formula  space group  functional  Seebeck coefficient Sa of the undoped material at 900 K [μV/K]  Seebeck coefficient Sb of the undoped material at 900 K [μV/K]  intrinsic c-axis thermopower at 900 K [μV/K]
HgP2  Pna21  r2SCAN+SOC  178  -84  48